* monoclinic CsMgScSe3 in P21/m: r²SCAN+rVV10 energy above hull (E_hull) 40 meV per atom, E_coh 4.20 eV atom⁻¹, D_calc 4.06 g/cm^3
* triclinic Te2S3Cl in P-1: r²SCAN+rVV10 energy above hull (E_hull) 32 meV per atom, E_coh 2.74 eV atom⁻¹, D_calc 3.94 g/cm^3, heat of formation with spin-orbit effects included -0.139 eV atom⁻¹
* trigonal TlBaVF6 in P3m1: r²SCAN+U energy above hull (E_hull) 0.0 meV per atom, D_calc 6.24 g/cm^3, heat of formation with spin-orbit effects included -3.279 eV atom⁻¹
* trigonal AcNiRhO6 in P312: r²SCAN+U energy above hull (E_hull) 81 meV per atom, D_calc 6.82 g/cm^3, heat of formation with spin-orbit effects included -1.657 eV atom⁻¹
* rhombohedral Rb3Ag3MgCl8 in R-3m: r²SCAN+rVV10 energy above hull (E_hull) 69 meV per atom, E_coh 3.21 eV atom⁻¹, D_calc 3.58 g/cm^3
* NaNd2OsO6 in P21/c: DFT (r2SCAN) (remark: 4f levels left out) energy above hull (E_hull) 0.0 meV per atom, D_calc 7.62 g/cm^3, non-4f contribution to the total magnetic moment 0.00 μB per formula unit, heat of formation with spin-orbit effects included -2.594 eV atom⁻¹
* orthorhombic Ho2CuB8O16 in Pbam: DFT (r2SCAN) (remark: 4f levels left out) energy above hull (E_hull) 23 meV per atom, D_calc 4.65 g/cm^3, non-4f contribution to the total magnetic moment 1 μB per formula unit
* orthorhombic Gd2W2O9 in Pbcn: DFT (r2SCAN) energy above hull (E_hull) 65 meV per atom, E_coh 6.72 eV atom⁻¹, D_calc 7.92 g/cm^3, heat of formation with spin-orbit effects included -2.904 eV atom⁻¹; vs expt.: Gd2W2O9 (P21/c): formation enthalpy -3795 kJ/mol (298 K)